First-principles data

crystal; space group; method; cell volume (26 atoms) [Å³]; volume per atom [Å³]
Nb2 Pd3 S8; Pbam, No. 55; r2SCAN; 540.5; 20.79